Computed values

## cubic ScAuGe (scandium gold germanide) in F-43m, no. 216
r2SCAN results
S_vib(50 K): 12.3 J/(mol K)
S_vib(100 K): 36.9 J/(mol K)
S_vib(200 K): 77.1 J/(mol K)
S_vib(298 K): 104.7 J/(mol K)
S_vib(600 K): 155.4 J/(mol K)
S_vib(1000 K): 193.2 J/(mol K)

## hexagonal Sc-Zr-Ni-Al compound ScZrNi4Al2 in P-6m2, no. 187
r2SCAN results
ΔE_hull: 22 meV per atom
cohesion energy: 5.05 eV per atom
DOS(EF): 0.81 per eV per atom
unrenormalized Sommerfeld coefficient γ0: 15.20 mJ/(mol K²)
density: 6.12 g/cm³

## tetragonal BaBr2F8 in I-4, no. 82
r2SCAN results
CV at 50 K: 86 J/(mol K)
CV at 100 K: 150 J/(mol K)
CV at 200 K: 214 J/(mol K)
CV at 298 K: 241 J/(mol K)
CV at 600 K: 265 J/(mol K)
CV at 1000 K: 271 J/(mol K)

## ZrPt2Ni in P4/mmm
PBEsol+DMFT results
Sommerfeld parameter γ: 2.928 mJ/(mol K²)

## IrGa2Al6 in P-62m
r2SCAN results
ΔE_hull: 63 meV per atom
cohesion energy: 4.09 eV per atom
DOS(EF): 0.26 per eV per atom
unrenormalized Sommerfeld coefficient γ0: 5.40 mJ/(mol K²)
density: 5.54 g/cm³
formation energy with SOC: -0.268 eV per atom

## tetragonal Y2CoPdC (yttrium cobalt palladium carbide) in P4/mmm, no. 123
PBEsol+DMFT results
Sommerfeld parameter γ: 7.360 mJ/(mol K²)

## monoclinic Tl3InSe2 (thallium indium selenide) in C2/m, no. 12
r²SCAN+rVV10 results
ΔE_hull: 54 meV per atom
cohesion energy: 2.91 eV per atom
DOS(EF): 0.14 per eV per atom
unrenormalized Sommerfeld coefficient γ0: 1.98 mJ/(mol K²)
density: 7.95 g/cm³
formation energy with SOC: -0.341 eV per atom

## CaNiBN in P4/nmm
r2SCAN results
ΔE_hull: 0.0 meV per atom
cohesion energy: 5.41 eV per atom
DOS(EF): 0.12 per eV per atom
unrenormalized Sommerfeld coefficient γ0: 1.08 mJ/(mol K²)
density: 4.40 g/cm³
experimental value: density = 4.309 g/cm³ (tetragonal, from X-ray cell)